Simulation summary

La-Sn-Bi compound La2Sn3Bi3 (space group Pmmm); r²SCAN+rVV10; mean Bader effective charge Q_B of La: 1.40 e; mean Bader effective charge Q_B of Sn: -0.40 e; mean Bader effective charge Q_B of Bi: -0.53 e